Simulation summary

r2SCAN+rVV10, harmonic run on imiterite (Ag2HgS2) finished: top of the phonon spectrum by r2SCAN = 346 cm⁻¹, vibrational entropy at 298 K by r2SCAN = 221.0 J/(mol K), most imaginary phonon (negative, or 0 if there is none) by r2SCAN = 0 cm⁻¹, root-mean-square displacement of Ag along one axis at 0 K by r2SCAN = 0.0551 Å, mean frequency of Ag's vibrations by r2SCAN = 72 cm⁻¹, mean force constant of Ag by r2SCAN = 50 N/m
r2SCAN+rVV10, harmonic run on Ag2HgGeS4 [Pc, #7] finished: top of the phonon spectrum by r2SCAN = 398 cm⁻¹, vibrational entropy at 298 K by r2SCAN = 312.8 J/(mol K), most imaginary phonon (negative, or 0 if there is none) by r2SCAN = 0 cm⁻¹, mean frequency of Ag's vibrations by r2SCAN = 69 cm⁻¹, mean force constant of Ag by r2SCAN = 48 N/m
r2SCAN+rVV10, harmonic run on LiNb2Se4 [P-3m1, #164] finished: top of the phonon spectrum by r2SCAN = 317 cm⁻¹, vibrational entropy at 298 K by r2SCAN = 211.4 J/(mol K), frequency of the most imaginary phonon by r2SCAN with dispersion forces (negative, or 0 if there is none) = 0 cm⁻¹
r2SCAN+rVV10, harmonic run on ordered Mg0.25Hg0.5Cd0.25Se [I-42m, #121] finished: top of the phonon spectrum by r2SCAN = 294 cm⁻¹, vibrational entropy at 298 K by r2SCAN = 88.8 J/(mol K), most imaginary phonon (negative, or 0 if there is none) by r2SCAN = 0 cm⁻¹, mean frequency of Mg's vibrations by r2SCAN = 247 cm⁻¹, mean force constant of Mg by r2SCAN with dispersion forces = 96 N/m
r2SCAN+rVV10, harmonic run on zinc-blende ZnTe finished: top of the phonon spectrum by r2SCAN = 208 cm⁻¹, vibrational entropy at 298 K by r2SCAN = 81.2 J/(mol K), most imaginary phonon (negative, or 0 if there is none) by r2SCAN = 0 cm⁻¹, root-mean-square displacement of Te along one axis at 0 K by r2SCAN = 0.0391 Å, mean frequency of Te's vibrations by r2SCAN = 117 cm⁻¹, mean force constant of Te by r2SCAN = 127 N/m [experiment: standard entropy 77.8 J/(mol K) (zincblende, 298 K)]
r2SCAN+rVV10, harmonic run on Hf3Se2 [I4/mmm] finished: top of the phonon spectrum by r2SCAN = 218 cm⁻¹, vibrational entropy at 298 K by r2SCAN = 183.5 J/(mol K), frequency of the most imaginary phonon by r2SCAN with dispersion forces (negative, or 0 if there is none) = 0 cm⁻¹
r2SCAN+rVV10, harmonic run on Y2Sn3Sb [I41/amd, #141] finished: top of the phonon spectrum by r2SCAN = 184 cm⁻¹, vibrational entropy at 298 K by r2SCAN = 247.2 J/(mol K), most imaginary phonon (negative, or 0 if there is none) by r2SCAN = 0 cm⁻¹, root-mean-square displacement of Sn along one axis at 0 K by r2SCAN = 0.0389 Å, mean frequency of Sn's vibrations by r2SCAN = 109 cm⁻¹, mean force constant of Sn by r2SCAN = 93 N/m
r2SCAN+rVV10, harmonic run on Ta2NbTe6 [C2/m, #12] finished: top of the phonon spectrum by r2SCAN = 252 cm⁻¹, vibrational entropy at 298 K by r2SCAN = 362.7 J/(mol K), frequency of the most imaginary phonon by r2SCAN with dispersion forces (negative, or 0 if there is none) = 0 cm⁻¹